Calculated properties

1. magnesium sulphide (MgS) in R3m, #160, n-type carriers: HSE06 + spin-orbit coupling Seebeck coefficient at 600 K (doping 1e+20 per cm³) -76 μV/K
2. GaPd₃Mg₂ in P3̄m1, #164, with the lattice vectors of Mg₂Pd₃Sn: DFT-r2SCAN resistivity times mean free path, ρλ (along c) 9.788 10⁻¹⁶ Ω m²
3. C₆H₄ClN₃ in Fdd2, #43: TASK hole mass (harmonic mean over directions) 4.170 m_e
4. RuSrF₆ in P1̄, #2: DFT-r2SCAN isochoric specific heat at 298 K 0.550 J/(g K)
5. Al₂GaB₂₈ in P1, #1: DFT-r2SCAN elastic constant (C11) 369 GPa, elastic constant (C12) 80.0 GPa, elastic constant (C13) 87.5 GPa, elastic constant (C22) 378 GPa, elastic constant (C23) 71.3 GPa, elastic constant (C33) 456 GPa
6. Pd3(AsO4)2 in P-1: r2SCAN shifted to the HSE06 gap computed onset above band gap 0.06 eV, onset of direct absorption at 10 per μm 3.36 eV, direct absorption at 589 nm 0.00 per μm, efficiency of an ideal solar cell 0.5 μm thick by direct absorption 10.3 %
7. NiTaB in Pmmn, #59: DFT-r2SCAN bulk modulus 288 GPa
8. Sc₃SiC₃ in Cmcm, #63: DFT-r2SCAN states at the Fermi level 0.25 per eV per atom
9. ScLaO₂S in P4mm, #99: DFT-r2SCAN hole mass (harmonic mean over directions) 0.922 m_e
10. Li3NiCr3S8 in R-3m: DFT-r2SCAN formation energy -1.08 eV/atom
11. orthorhombic Pd₇Se₄(100) grown on monoclinic TiS₃(101), lattice match 2: r2SCAN+rVV10 shortest distance across 2.33 Å
12. TiFeCo2Ir2Al2 in P-4m2: DFT-r2SCAN interband ε2 (3 eV) 26, interband ε2 (5 eV) 9.6